ReTa₆La₄Rb₄SbO₂₈ (P1) by r2SCAN with spin-orbit coupling -> spin splitting at the conduction edge in r2SCAN 8 meV, linear coefficient of the conduction edge's spin splitting in r2SCAN 0.12 eV Å, share of Rashba's pattern in the conduction edge's spins in r2SCAN 50 %, share of the conduction edge's spins on one axis in r2SCAN 100 %, overall share of the conduction edge's spins on one axis in r2SCAN 68 %, valley splitting of the valence edge in r2SCAN 0.000 meV